Simulation summary

When the zirconium indium aluminum nitride Zr4InAlN2 (P-6m2) is calculated with r²SCAN, the average volume per atom is 16.9 Å^3/atom. When Pd2Pt8Ga intermetallic (C2/m) is calculated with r²SCAN, the reflectance (λ = 450 nm) is 67 %, the reflectance (λ = 550 nm) is 72 %, the reflectance (λ = 633 nm) is 73 % and the reflectance (λ = 650 nm) is 73 %.